DFT results

Crystal, Symmetry, Theory, Result
SnCdO2, Cm, rev-vdW-DF2, unit cell volume 249.9 Å³; number of formula units Z 4
UB2, P6/mmm, optB88-vdW, unit cell volume (3 atoms) 33.57 Å³; volume per atom 11.19 Å³
Li2CuBi, F-43m, DFT (r2SCAN), unit cell volume (16 atoms) 272.2 Å³; volume per atom 17.01 Å³
CaCN2, R-3m, DFT (LDA), "unit cell volume (hexagonal axes, 12 atoms) 164.9 Å³"
Li4VTcO8, F-43m, DFT (r2SCAN), unit cell volume (Z = 4) 571.2 Å³
AuInSTe, Cm, PET-OMat-S (machine-learned potential), unit cell volume 241.3 Å³; number of formula units Z 2
VAu4, C2/m, PET-OMat-S (machine-learned potential), unit cell volume (10 atoms) 171.3 Å³
Mg3ZnHgSTe4, Cm, PET-MAD-S 1.6+D3(BJ) (machine-learned potential), unit cell volume 1212 Å³; number of formula units Z 4